DFT results

formula  symmetry  case  functional  AMSET input static dielectric constant ε0  effective polar-mode energy Epo [meV]
monoclinic MgTeO4  P2/c  temperature: 900, bands: hse06, carriers: holes, doping: 19  phonons at Γ and the response to a field (r²SCAN+rVV10)  9.6  73
orthorhombic In4Se3 (tetraindium triselenide)  Pnnm  temperature: 600, bands: hse06, carriers: electrons, doping: 19  phonons at Γ and the response to a field (r²SCAN+rVV10)  27.3  15
BaSrMgP2  Cmc21  temperature: 900, bands: hse06, carriers: electrons, doping: 19  phonons at Γ and the response to a field (r²SCAN+rVV10)  14.8  32
chalcostibite CuSbS2  Pnma  -  phonons at Γ and the response to a field (r²SCAN+rVV10)  23.0  24